Calculated properties

## Zr2NdLaO7 (space group Imma, #74)
r2SCAN results
electrons per atom (filled shells, Zr 4d): 1.7
band centre from the valence band top (filled shells, Zr 4d): -2.74 eV
electrons per atom (filled shells, O 2p): 4.9
band centre from the valence band top (filled shells, O 2p): -1.70 eV

## rhombohedral Sb2Te3(0001) grown on cubic C(100), fit 2
r2SCAN+rVV10 results
work of separation: 0.358 J/m²
shortest distance across: 2.23 Å
interface dipole: -0.383 eV

## RbTmTe4 (space group P4/nbm)
r2SCAN+rVV10 results
mean electron effective mass: 0.63 electron masses

## orthorhombic PtO2(110) on top of hexagonal MoS2(0001)
r2SCAN+rVV10 with HSE06 band edges results
valence offset (film less substrate): -1.02 eV
conduction offset (film less substrate): -0.35 eV

## MnZnF5 (space group P2_1/c, #14)
r2SCAN+U results
net magnetic moment: 0.00 μB per atom

## Al4TaTi3 (space group C2/m, #12)
TM results
density of states within about 0.4 eV of the Fermi level: 0.738 states/eV per atom

## Al2Fe3Mn (space group P-3m1, #164)
SevenNet-l3i5 (machine-learned potential) results
bulk modulus: 174 GPa

## Y3ONSe2 (space group C2/m, #12), at 300 K
r2SCAN results
frequency below which heat is carried (50%): 66 cm-1
frequency below which heat is carried (90%): 161 cm-1

## RhNiTi2Sb2 (space group R3m, #160)
r2SCAN results
calculated band gap: 0.00 eV

## MoV3O6 (space group R3, #146)
HSE06 results
calculated band gap: 1.54 eV

## InNbWN4 (space group P3)
r2SCAN results
remark: the magnetic order is undecided
net magnetic moment: 0.00 μB per atom

## Au5Pt3 (space group Cmmm, #65)
r2SCAN results
formation energy: 0.05 eV per atom

## cuprous chromite (space group C2/m, #12)
PBEsol+DMFT results
largest lasting moment of a d shell in the paramagnet: 2.892 μB
largest instantaneous moment of a d shell: 3.043 μB

## lanthanum (space group Pm-3n, #223)
r2SCAN+rVV10 results
density: 6.55 g/cm³
energy above competing phases: 144 meV/atom
cohesive energy: 4.10 eV/atom
measured: La (P63/mmc): cohesive energy 103 kcal/mol; La (hexagonal, P63/mmc): density 6.15 g/cm³

## Al3Ga2Ti (space group P-4m2, #115)
LDA results
volume: 16.1 Å³ per atom

## dicobalt boride (space group Fddd, #70)
r2SCAN results
log moment slope with log volume: 0.81
hydrostatic bulk modulus: 279 GPa

## CrLaB4 (space group Pbam, #55)
r2SCAN + SOC results
magnetic anisotropy energy: 0.0040 meV per magnetic atom

## InBaGeF (space group P4/nmm, #129), hole transport
r2SCAN + SOC results
remark: The undoped crystal's own electrons and holes change the coefficient by 10 μV/K or more up to 10²⁰ per cm³ at 300 K, up to 10²¹ at 600 K and up to 10²¹ at 900 K, and the second set's often at heavier doping and lower temperature too. Those values, of which some even have their sign reversed, hang on the overlap, and on giving electrons and holes the same relaxation time. r2SCAN can close a real gap. HSE06 gives these bands no gap
Seebeck coefficient at 900 K (doping 1e+18 per cm³): 14 μV/K
Seebeck coefficient at 900 K (doping 1e+19 per cm³): 14 μV/K
Seebeck coefficient at 900 K (doping 1e+20 per cm³): 16 μV/K
Seebeck coefficient at 900 K (doping 1e+21 per cm³): 23 μV/K

## MgCd2Hg2Te5 (space group Imm2)
HSE06 results
lowest optical phonon at the zone centre (negative if imaginary): 23.17 cm⁻¹

## Zr3Se4Te2 (space group P-3m1, #164), on the lattice of Sn3Se4Te2
rev-vdW-DF2 results
remark: doubtful: it relaxed to a cell whose proportions differ from the given one's by over 8%
calculated band gap: 0.02 eV

## Mg9SrBa2 (space group R-3m, #166)
r2SCAN results
nearest neighbours (Mg–Mg): 3.10 Å
nearest neighbours (Sr–Mg): 3.72 Å
nearest neighbours (Ba–Mg): 3.78 Å

## scheelite-type BaMoO4 (space group I41/a)
r2SCAN results
mean on site force constant (Ba): 94 N/m
mean on site force constant (Mo): 954 N/m
mean on site force constant (O): 241 N/m

## ScCuKS3 (space group P2_1/m, #11)
r2SCAN results
plasma frequency: 1.74 eV
rms Fermi velocity: 2.20 ×10⁵ m/s
resistivity times mean free path: 38.6 ×10⁻¹⁶ Ω m²
lowest plasma frequency: 0.73 eV
highest plasma frequency: 2.58 eV
resistivity times mean free path along best axis: 18.7 ×10⁻¹⁶ Ω m²

## Ir2RhLa (space group R-3m, #166)
r2SCAN results
states at the Fermi level per eV per atom of its element (La 5d): 0.30
states at the Fermi level per eV per atom of its element (La 4f): 0.063
states at the Fermi level per eV per atom of its element (Rh 4d): 1.04
states at the Fermi level per eV per atom of its element (Ir 5d): 1.01